DFT (LDA) run on RuFe3Pb4 [R3, #146] (remark: another spin order may be lower) finished: magnetic moment = 6.72 μB per formula unit